First-principles data

* SrSiP2 (space group C2/c, monoclinic): r2SCAN shifted to the HSE06 gap refractive index approximately perpendicular to (001) at a wavelength of 589 nm 3.09, refractive index for 589 nm light polarised at an angle of 7° to the a-axis 3.13, refractive index n along [010] at λ = 589 nm 3.13
* Co3NiSi8 (space group Pm-3m): r2SCAN meta-GGA ω_p 5.9 eV, Fermi velocity v_F (rms) 0.84 ×10⁶ m/s, DOS at E_F summed over both spin channels 0.24 per eV per atom, transport EPC parameter 0.29, energy below which phonons contribute 50% of the transport coupling constant λ_tr 35 meV, phonon energy at which the cumulative resistivity at 77 K reaches 50% of its total 19 meV
* La2SiO5 (space group C2/c, monoclinic): r2SCAN meta-GGA maximum phonon frequency 1000 cm⁻¹, highest zone-center longitudinal optical phonon frequency 1000 cm⁻¹, average phonon frequency 369 cm⁻¹, Debye temperature from the mean lattice vibrational frequency 707 K, maximum phonon gap width Δω_max 249 cm⁻¹, zero-point vibrational energy 68.5 meV per atom
* Ba2GeTe2Se2 (space group P2_1/m, monoclinic), antimony-on-germanium substitution, in the growth limit that most favours this defect: r2SCAN+rVV10 with HSE06 band edges defect formation energy at the valence band maximum (q = +1) 0.30 eV, defect formation energy at the valence band maximum (q = 0) 0.79 eV, defect formation energy at the valence band maximum (q = -1) 1.59 eV
* InGa2Sb3 (space group Cc), Sn on In's site: HSE06 hybrid DFT trap level E_t − E_v (+/0) 0.64 eV, trap depth E_c − E_t (+/0) 0.00 eV
* Fe7Ga12 (space group P-1): r2SCAN meta-GGA plasma frequency ω_p 3.77 eV, root-mean-square Fermi velocity 4.29 ×10⁵ m/s, ρ_0 × λ 19.2 ×10⁻¹⁶ Ω m², lowest free-carrier plasma energy 3.39 eV, largest principal plasma frequency 4.15 eV, ρλ product along the best axis 16.4 ×10⁻¹⁶ Ω m²
* Na2ScSbTe4 (space group P2/m): PET-OMat-S (machine-learned potential) volume 31 Å3/atom
* amorphous Sn79Zn21 oxide: r2SCAN+rVV10 (remark: a learned potential made the glass) isochoric specific heat capacity from harmonic phonons at 500 K 0.457 J/g·K, isochoric specific heat capacity from harmonic phonons at 600 K 0.472 J/g·K
* VCoSi/In2AsP(110) contact: r2SCAN with HSE06 band edges (remark: this method failed its lab check) Schottky barrier height for electrons -0.06 eV, Schottky barrier height for holes 0.81 eV
* K2NiFe(CN)6 (space group Fm-3m, cubic): r2SCAN shifted to the HSE06 gap static refractive index n(0) 1.70, optical dielectric constant 2.89, index of refraction at 589 nm 1.72, V_d 44, direct absorption onset at α = 1 μm⁻¹ 6.93 eV, calculated excess of the optical onset over the energy gap 1.82 eV
* AsTe3 (space group R-3m, rhombohedral): r2SCAN+rVV10 a* minus b* in the CIE L*a*b* colour space -1.0
* BiRhSe (space group P2_13, cubic), fluorine-on-selenium substitution: HSE06 hybrid DFT (remark: further charges may be stable) trap level E_t − E_v (+/0) 0.68 eV, trap depth E_c − E_t (+/0) 0.02 eV
* TmMgSn (space group I4/mmm, tetragonal): r2SCAN, for the best-conducting or the mean polarisation (remark: above a zero of ε1 at 1.48 eV that is too damped to count) lowest plasmon energy for the most conductive or the average polarisation 13.85 eV
* largely disordered Be3Hf on an amorphous Al2O3 substrate, with 7 interfacial O atoms per nm²: r2SCAN meta-GGA (remark: a learned potential made the glass) workfunction of the detached gate metal 3.985 eV
* CaSc4Rh5 (space group P4/mmm): r2SCAN meta-GGA magnetization M 0.0 μ_B/atom
* WSeTe/ZrSe2 van der Waals heterostructure: r2SCAN+rVV10 with HSE06 band edges (remark: unreliable, as it has next to no gap) conduction band offset of WSeTe with respect to ZrSe2 1.38 eV
* Ba6AuO2 (space group C2/c, monoclinic): r2SCAN+rVV10 electric field gradient V_zz at O -0.57 ×10²¹ V/m², quadrupole asymmetry parameter for oxygen 0.59, size of the O NMR quadrupolar coupling C_Q 0.351 MHz, highest NQR transition frequency for O 0.099 MHz
* (101) MgZr2Au3 surface (space group P4/mmm, tetragonal), thickness t = 11.9 Å: HSE06 hybrid DFT density of states N(E) averaged over approximately E_F ± 0.2 eV 0.630 states/eV per atom
* La6Mg2FeCo (space group R3m, rhombohedral): r2SCAN meta-GGA electric field gradient V_zz at Fe -1.53 ×10²¹ V/m², quadrupole asymmetry parameter for iron 0.01, electric field gradient V_zz at Co 0.27 ×10²¹ V/m², quadrupole asymmetry parameter for cobalt 0.06, size of the Co NMR quadrupolar coupling C_Q 2.70 MHz, highest NQR transition frequency for Co 0.577 MHz
* Li2AgPaSe4 (space group P2/m, monoclinic): r2SCAN shifted to the HSE06 gap static refractive index n(0) 2.83, optical dielectric constant 8.01, index of refraction at 589 nm 3.02, long-wavelength birefringence 0.396, birefringence Δn at 589 nm 1.011, direct absorption onset at α = 1 μm⁻¹ 1.48 eV
* Nb2InB3 (space group Cmmm, orthorhombic): r2SCAN meta-GGA density 7.28 g cm⁻³, energy of cohesion 6.28 eV per atom, total DOS at the Fermi energy 0.256 per eV per atom
* chalcopyrite-type CuInTe2: HSE06+D3 calculated electronic band gap 1.2 eV; vs experiment: band gap = 1.01 eV (chalcopyrite)
* HgCd2Se3 (space group Cc, monoclinic), selenium-on-mercury antisite defect: HSE06 hybrid DFT (remark: further charges may be stable) trap level E_t − E_v (2+/+) 0.17 eV, trap depth E_c − E_t (2+/+) 0.77 eV, trap level E_t − E_v (+/0) 0.35 eV, trap depth E_c − E_t (+/0) 0.59 eV
* K3Eu(BO3)2 (space group Pnnm, orthorhombic): r2SCAN shifted to the HSE06 gap refractive index along the a axis at 589 nm 1.64, refractive index n along [010] at λ = 589 nm 1.70, refractive index n in the crystallographic c direction at λ = 589 nm 1.77